First-principles data

compound & space group & system & functional & remark & result \\
\hline
BaP$_{10}$ & Cmc2$_1$ & Sb on the P site (site 6 of 8), 1 of 60 replaced & r2SCAN+rVV10 & - & energy of substitution 0.90 eV \\
PaNi$_2$Rb$_3$O$_6$ & C2/m & - & r2SCAN+U shifted to the HSE06 gap & - & long-wavelength index of refraction 1.91; ε$_∞$ 3.65; n(589 nm) 1.94; zero-frequency electronic birefringence Δn(0) 0.073; double refraction for 589 nm light 0.080; Abbe number 40 \\
Zn$_{11}$Ca & I4$_1$/amd & neutral Zn monovacancy (site 1 of 3), 24-atom supercell & r2SCAN meta-GGA & - & avg. 1NN radial relaxation around the defect (+ outward, − inward) -0.018 angstrom; maximum host-atom displacement 0.101 angstrom \\
SrGe$_3$S$_4$ & Pm & - & r2SCAN + SOC & The undoped crystal's own electrons and holes change the coefficient by 10 μV/K or more up to 10¹⁸ per cm³ at 900 K, and the second set's often at heavier doping and lower temperature too. Those values hang on the gap, and on giving electrons and holes the same relaxation time. r2SCAN usually makes a gap too narrow. HSE06 gives these bands a gap of 1.19 eV & electrical conductivity per relaxation time σ/τ of the undoped material in its most conductive direction at 600 K 0.0016 ×10¹⁸ per Ω m s; electrical conductivity per relaxation time σ/τ of the undoped material in its most conductive direction at 900 K 0.052 ×10¹⁸ per Ω m s; undoped σ/τ along the second-best conducting axis at 600 K 0.0012 ×10¹⁸ per Ω m s; undoped σ/τ along the second-best conducting axis at 900 K 0.037 ×10¹⁸ per Ω m s; undoped σ/τ along the least conducting axis at 600 K 0.00012 ×10¹⁸ per Ω m s; undoped σ/τ along the least conducting axis at 900 K 0.0036 ×10¹⁸ per Ω m s \\
NbSe$_2$ homobilayer (parent space group 160) & - & - & r2SCAN+rVV10 & this method failed a lab check: work of separation & interfacial work of separation 0.363 J m-2 \\
Tl$_2$Ge$_3$Cl$_8$ & C2/m & - & r2SCAN+rVV10 & - & theoretical SOC-corrected minimum direct gap 2.82 eV \\
LiLa2Ir4Ge3 & P-4m2 & - & r2SCAN meta-GGA & - & number of electrons in occupied 4s states per Ge atom 1.4; DOS-weighted average of E − E$_F$ over occupied Ge 4s states -9.52 eV; number of electrons in occupied 4p states per Ge atom 2.8; DOS-weighted average of E − E$_F$ over occupied Ge 4p states -3.96 eV \\
PtSe & P4$_2$/mmc & - & r2SCAN meta-GGA & - & average partial charge on platinum by Bader partitioning 0.07 e; average partial charge on selenium by Bader partitioning -0.07 e \\